First-principles data

At the r2SCAN+rVV10 level, T′-La2PdO4 (space group I4/mmm) shows a compression modulus of 144 GPa.

At the PBEsol level, In3Se4 (space group #166) shows a compression modulus of 33 GPa.

According to r2SCAN, BiTa7O19 (space group #188) has a compression modulus of 200 GPa.

According to r2SCAN, L21 Ni2MnSn has a compression modulus of 153 GPa.

According to r2SCAN, Pd7In5 (space group #10) has a compression modulus of 137 GPa.

According to r2SCAN, SrCa2LaCu (space group #123) has a compression modulus of 24 GPa.

At the r2SCAN level, Pd2Ge (space group #129) shows a compression modulus of 160 GPa.

According to r2SCAN, CaGa2SnO6 (space group #148) has a compression modulus of 120 GPa.

At the r2SCAN level, HfTi5In4 (space group P4/mmm) shows a compression modulus of 101 GPa.

According to LDA, ZrCu2Zn (space group Fm-3m) has a compression modulus of 154 GPa.

According to r2SCAN, Cu2Si (space group Cmmm) has a compression modulus of 155 GPa.

According to HSEsol, Reuss's bound, as under hydrostatic pressure, quartz-type gallium(III) arsenate has a compression modulus of 33 GPa.

At the PBEsol level, Mn3Al2C (space group #213) shows a compression modulus of 206 GPa.

According to r2SCAN, Ba3Zn2Sn2 (space group C2/m) has a compression modulus of 29 GPa.

According to r2SCAN, Mn2AuS4 (space group #227) has a compression modulus of 86 GPa.

According to r2SCAN, Mg4Ag6InHg (space group #10) has a compression modulus of 77 GPa.